Calculations on Li2Ac3OsO9 (P-3m1) with DFT (r2SCAN) yield a magnetisation of 0.062 T and a spin polarisation at Fermi level of 100 %.

Calculations on Y4Ir3Pd (P4/mmm, No. 123) with DFT (r2SCAN) yield a magnetisation of 0.027 T and a spin polarisation at Fermi level of 3 %.

With DFT (r2SCAN), we obtain for YNiRu2C (P4/mmm) a magnetisation of 0.18 T and a spin polarisation at Fermi level of -56 %.

With r2SCAN+U, we obtain for MgMnV4O12 (P1, No. 1) a magnetisation of 0.30 T.